First-principles data

## LaCu3 in P63/mmc
BEEF-vdW results
unit cell volume (8 atoms): 156.6 Å³